r²SCAN with spin–orbit coupling predicts that Na₄Au₂AsP [Amm2, no. 38] has a r2SCAN E_g w/ SOC of 0.43 eV.

r2SCAN meta-GGA gives pyrochlore La₂Hf₂O₇ (at 300 kelvin) a lattice contribution to the thermal conductivity of 2.9 W/m-K, a monoisotopic lattice thermal conductivity of 2.9 W/m-K, a phonon thermal conductivity κ_ph in grains of size 100 nm of 2.2 W/m-K, a lattice thermal diffusivity α_L of 1.2 mm²/s, a heat capacity at constant volume (C_v) of 2.36 MJ/(m³ K) and a heat-capacity-weighted anharmonic linewidth-to-frequency ratio in percent of 4.2.

HSE06 hybrid DFT gives InGa2Al2As5 [I-4m2] a theoretical min. direct gap of 1.508 eV.

r²SCAN+rVV10 predicts that Zr₂I₅Cl [Amm2, no. 38] has a nearest-neighbour bond length d(Zr–Cl) of 2.55 Å and a nearest-neighbour bond length d(Zr–I) of 2.88 Å.

r²SCAN+rVV10 gives ScPd₃ (111)/AlN (112̄0) (remark: this method failed a lab check: work of separation) a work of separation (WoS) of 2.23 J/m^2.

r2SCAN meta-GGA gives CaFeOSe [Cmc21] (remark: without LO-TO splitting) a highest optical phonon frequency at Γ of 568 cm^-1.

PET-OMat-S (machine-learned potential) gives Hf₂ZrTi₃N₆ [C2/m, no. 12] a lowest zone-centre optic mode frequency (negative when imaginary) of 82.70 cm^-1.

r²SCAN+U gives O'3-NaNiO₂ a B/G ratio of 1.57, a longitudinal sound velocity of 6.98 km/s, a transverse elastic wave velocity v_t of 4.10 km/s, a mean sound velocity v_m of 4.54 km/s, a Debye characteristic temperature of 631 K and a κ_min of 1.8 W/m-K.

r2SCAN meta-GGA gives Y₂Pd₄InSn [P3̄m1, no. 164] a volume-normalized absorption cross section of a small nanosphere in water (400–700 nm) of 26 μm²/μm³ and a volume-normalized absorption cross section of a small nanosphere in water (700–1350 nm) of 5.6 μm²/μm³.

SevenNet-l3i5 (machine-learned potential) gives NiLa3O [Pm-3m] a lowest zone-centre optic mode frequency (negative when imaginary) of -46.16 cm^-1.

HSE06 hybrid DFT gives Li₂CaRhF₈ [Cmmm, no. 65] a magnitude of the largest Rh magnetic moment within atomic spheres of 0.59 μB.

r2SCAN meta-GGA predicts that ZrAlSb₂ [Amm2, no. 38] has a nearest-neighbour bond length d(Al–Sb) of 2.68 Å and a nearest-neighbour bond length d(Zr–Al) of 2.94 Å.

r²SCAN+rVV10 predicts that CsCrGeTe₃ [P2₁/m, no. 11] has an average Bader charge of Cs of 0.77 e, an average Bader charge of Cr of 1.05 e, an average Bader charge of Ge of 0.30 e and an average Bader charge of Te of -0.70 e.

r2SCAN meta-GGA predicts that Fr₂LaF₆ [P6̄2m, no. 189] has an E_f of -3.23 eV atom⁻¹.

r²SCAN shifted to the HSE06 gap gives AcZnSbO5 [C2/c] a photon energy at which the direct absorption coefficient reaches 1 μm⁻¹ of 4.26 eV, a theoretical onset–gap separation (E_onset − E_gap) of 0.24 eV, a photon energy at which the direct absorption coefficient reaches 10 μm⁻¹ of 5.15 eV, an optical absorption coefficient for vertical transitions at a wavelength of 589 nm of 0.00 per μm and an ideal PCE at 0.5 μm absorber thickness (direct transitions only) of 0.0 %.

SevenNet-l3i5 (machine-learned potential) gives SrOsF₆ [R3̄, no. 148] (remark: doubtful: the cell is unstable against strain in DFT) a second-order elastic constant C11 of 65.34 GPa, a second-order elastic constant C12 of 42.32 GPa, a second-order elastic constant C13 of 29.23 GPa, a second-order elastic constant C33 of 93.77 GPa and a second-order elastic constant C44 of 10.17 GPa.